DFT results

Crystal	Theory	Spin moment of Ce [μB]
filled skutterudite CeRu4P12	HSE06 hybrid DFT	0.93